First-principles data

r2SCAN gives CaHfN2 (R-3m) a volume of the unit cell (hexagonal axes, 12 atoms) of 155.6 Å³.
r2SCAN+rVV10 gives CsBr2Cl (Pnma) a volume of the conventional unit cell (16 atoms) of 566.6 Å³.
PBE gives ordered Sn0.2Ge0.8C (F222) a cell volume (40 atoms) of 522.8 Å³.
r2SCAN predicts that LaAlZrO5 (C2/c) has a conventional cell volume (Z = 4) of 437.4 Å³.
LDA gives Ir3Sn2Pb (R32) a unit cell volume (hexagonal axes) of 698.5 Å³, a number of atoms in the cell of 36 and a volume per atom of 19.40 Å³.
MACE-MPA-0 (machine-learned potential) predicts that Na3AuSe2 (R-3c) has a unit cell volume (hexagonal axes) of 958.9 Å³ and a number of atoms in the cell of 36.
r2SCAN gives FePd8Cu2 (C2/m) a unit cell volume (Z = 2) of 311.9 Å³.
revTPSS gives Ga3Al2BN6 (Cm) a conventional cell volume (24 atoms) of 244.9 Å³ and a volume per atom of 10.21 Å³.
PBEsol gives RuCu2Al (F-43m) a unit cell volume (16 atoms) of 199.2 Å³ and a volume per atom of 12.45 Å³.
HSE06 gives HgZn2Se3 (Cc) a unit-cell volume (24 atoms) of 601.4 Å³ and a volume per atom of 25.06 Å³.
PBEsol gives GaBP2 (P-4m2) a unit cell volume (Z = 1) of 61.85 Å³ and a volume per atom of 15.46 Å³.
r2SCAN gives Li2BrI (Cm) a unit cell volume (16 atoms) of 460.4 Å³.
r2SCAN predicts that KTh2AsSe3 (Cc) has a unit cell volume (Z = 4) of 743.4 Å³.
r2SCAN+U+rVV10 gives LiTiCl3 (Fddd) a unit cell volume (Z = 16) of 1654 Å³ and a volume per atom of 20.67 Å³.
PBEsol gives MnP-type WP a unit cell volume (Z = 4) of 114.2 Å³.
r2SCAN gives Hf6CoTe2 (P-62m) a unit cell volume (Z = 1) of 182.6 Å³ and a volume per atom of 20.29 Å³.
PBE+D3 predicts that Zn2STe (R3m) has a unit cell volume (hexagonal axes) of 288.7 Å³ and a number of formula units Z of 3.
r2SCAN gives TlMn4S8 (R-3m) a conventional cell volume (hexagonal axes) of 923.5 Å³ and a number of atoms in the cell of 39.
revTPSS gives alpha-Zr (P63/mmc) a conventional cell volume (2 atoms) of 45.75 Å³ and a volume per atom of 22.87 Å³.
PBEsol predicts that SrCa3Pt2Cu2Al8 (Cm) has a cell volume V of 626.0 Å³ and a number of formula units Z of 2.
PET-MAD-S 1.6 (machine-learned potential) gives Ba2YInSe5 (Cmc2_1) a cell volume (Z = 4) of 1094 Å³.
PBEsol predicts that Mn2PdCdSb2 (Pm) (remark: doubtful: the cells may differ in a second way, such as a distortion that only some of them made, so their differences needn't come from the stated change) has a cell volume V of 234.0 Å³ and a number of formula units Z of 2.
PET-OMAD-S (machine-learned potential) gives baddeleyite TiO2 a cell volume of 114.4 Å³ and a number of formula units Z of 4.
r2SCAN+rVV10 gives Zr2MnB4 (Immm) a unit cell volume (Z = 2) of 156.8 Å³.
r2SCAN predicts that Ta2NbMo5 (C2/m) has a cell volume V of 262.5 Å³, a number of atoms in the cell of 16 and a volume per atom of 16.41 Å³.
r2SCAN+rVV10 predicts that Ta4Al23 (P6_3/mmc) has a conventional cell volume of 920.6 Å³ and a number of atoms in the cell of 54.
r2SCAN predicts that TlSe-type TlInS2 (I4/mcm) has a unit-cell volume (16 atoms) of 418.2 Å³.
r2SCAN+rVV10 predicts that V2AlC MAX phase has a unit cell volume (Z = 2) of 94.08 Å³ and a volume per atom of 11.76 Å³.
r2SCAN+rVV10 gives Cs3LaI6 (P4_2/m) a unit cell volume (20 atoms) of 960.6 Å³.
PBEsol gives Ta2Cu3 (I4/mmm) a cell volume of 139.4 Å³, a number of atoms in the cell of 10 and a volume per atom of 13.94 Å³.
Stillinger-Weber (force field) gives CdHgZn2S4 (R3m) a cell volume V (hexagonal axes) of 533.5 Å³, a number of formula units Z of 3 and a volume per atom of 22.23 Å³.
PBEsol predicts that Sc5GaN6 (C2/m) has a unit cell volume of 261.3 Å³ and a number of formula units Z of 2.